Computed values

[DFT (r2SCAN)] monoclinic MgSi (space group P21/m): N_3p(EF) of Si in states/(eV·Si atom) = 0.23
[DFT (r2SCAN)] orthorhombic BaLaON (space group Pmc21): Pugh ratio (K/G) = 4.26, longitudinal sound velocity = 3.73 km s⁻¹, transverse sound velocity = 1.58 km s⁻¹, Debye-averaged speed of sound = 1.78 km s⁻¹, θ_Debye = 185 K, κ_min = 0.47 W/(m K)